First-principles data

| crystal | space group | method | remark | result |
|---|---|---|---|---|
| amorphous Ta50Bi34Ti16 oxide | - | r2SCAN+rVV10 | a learned potential made the glass | average Born effective charge of Bi 4.49 e; average Born effective charge of O -2.61 e; average Born effective charge of Ta 6.20 e; average Born effective charge of Ti 5.04 e |
| IrPdCuSn | F-43m | r2SCAN meta-GGA | - | intraband plasma frequency 6.16 eV; √⟨v_F²⟩ 7.01 ×10⁵ m/s; bulk resistivity × electron mean free path 10.0 ×10⁻¹⁶ Ω m² |